Calculated properties

* Pd2NiFe9 (P4/mmm): DFT (PBEsol) unit cell volume 144.8 Å³, number of formula units Z 1, volume per atom 12.07 Å³
* Pt4SiGe5 (Imm2): DFT (r2SCAN) unit-cell volume 435.1 Å³, number of formula units Z 2
* IrOF2 (C2/c): DFT (r2SCAN) cell volume 187.8 Å³, number of formula units Z 4
* Cd3Se2S (Cc): DFT (r2SCAN) cell volume V (Z = 4) 663.3 Å³, volume per atom 27.64 Å³
* Co3Si (Fm-3m): optB88-vdW unit cell volume (16 atoms) 172.8 Å³
* AgFeGe2O6 (C2/c): r²SCAN+U cell volume (Z = 4) 483.6 Å³
* pyrite-type GeN2 (Pa-3): hybrid DFT (HSE06) conventional cell volume (12 atoms) 101.0 Å³
* Ti16Co13 (I-43m): DFT (r2SCAN) conventional cell volume 785.9 Å³, number of formula units Z 2, volume per atom 13.55 Å³